DFT results

According to hybrid DFT (HSE06), ordered MgTe0.2Se0.8 [Immm, orthorhombic] has a unit cell volume (20 atoms) of 429.2 Å³.

At the PET-OMat-S (machine-learned potential) level, SSe5Sn5Zn [Pm, monoclinic] shows a unit cell volume of 353.7 Å³, a number of atoms in the cell of 12 and a volume per atom of 29.48 Å³.

According to DFT (r2SCAN), Au6SnY [C2/m, monoclinic] has a unit cell volume (16 atoms) of 309.4 Å³ and a volume per atom of 19.34 Å³.

According to PET-OMAD-S (machine-learned potential), Fe3Mn [Pm-3m, cubic] has a unit cell volume (Z = 1) of 39.83 Å³ and a volume per atom of 9.957 Å³.

At the PET-MAD-S 1.6 (machine-learned potential) level, Cu2Zn3 [R-3m, rhombohedral] shows a unit cell volume (hexagonal axes) of 190.6 Å³, a number of formula units Z of 3 and a volume per atom of 12.71 Å³.

According to MACE-MPA-0 (machine-learned potential), BaO6Pb5 [C2/m, monoclinic] has a unit cell volume of 478.9 Å³, a number of formula units Z of 2 and a volume per atom of 19.95 Å³.

According to r2SCAN+rVV10, Cl9TeU [P-1, triclinic] has a unit cell volume (Z = 2) of 641.1 Å³ and a volume per atom of 29.14 Å³.

At the PET-OMAD-S+D3(BJ) (machine-learned potential) level, yttrium zirconate [C2/m, monoclinic] shows a unit cell volume (22 atoms) of 345.8 Å³.

According to DFT (PBEsol), NaLi2PdAg2 [P4/mmm] has a unit cell volume of 95.70 Å³, a number of formula units Z of 1 and a volume per atom of 15.95 Å³.

At the DFT (r2SCAN) level, Ba4Sb3SiZn2 [Cm, monoclinic] shows a unit cell volume (20 atoms) of 700.0 Å³.

According to DFT (PBE), InGa5Al2N8 [Cm] has a unit cell volume of 383.0 Å³, a number of formula units Z of 2 and a volume per atom of 11.97 Å³.

According to DFT (LDA), Cu2MgY [Fm-3m, cubic] has a unit cell volume (Z = 4) of 270.8 Å³.

At the r2SCAN+D4 level, Br4H4NP [C2/m, monoclinic] shows a unit cell volume (40 atoms) of 844.4 Å³ and a volume per atom of 21.11 Å³.

At the DFT (PBEsol) level, ordered Sn1.5Si0.5C3 [R3m, rhombohedral] shows a unit cell volume (hexagonal axes, 30 atoms) of 396.8 Å³.

At the PET-MAD-S 1.6 (machine-learned potential) level, Ag3Cu2GaNi2 [Pmmm, orthorhombic] shows a unit cell volume (Z = 1) of 109.4 Å³ and a volume per atom of 13.68 Å³.

At the r2SCAN+rVV10 level, AmBr6Fr2Li [Fm-3m, cubic] shows a unit cell volume of 1376 Å³ and a number of atoms in the cell of 40.